compound, space group, method, result
trigonal Pb3SSe2, #164, DFT (PBEsol), volume of the unit cell (6 atoms) 164.1 Å³
trigonal BAl5N6, #156, MACE-MPA-0 (machine-learned potential), unit cell volume 118.9 Å³; number of atoms in the cell 12
tetragonal KNiCrF6, #99, r2SCAN+U, unit-cell volume 122.9 Å³; number of formula units Z 1
cubic AgTeF6, #225, r2SCAN-L, volume of the conventional unit cell (32 atoms) 633.0 Å³